r2SCAN predicts that hafnium replacing indium adjacent to molybdenum replacing indium in cubic indium oxide (remark: Hf_In–Mo_In(+4) may not be converged) has a lowest obtained energy ΔE_min at 5.08 Å defect spacing and charge +4, measured from the closest-pair configuration of -0.12 eV and a lowest obtained energy ΔE_min at 5.13 Å defect spacing and charge +4, measured from the closest-pair configuration of -0.15 eV.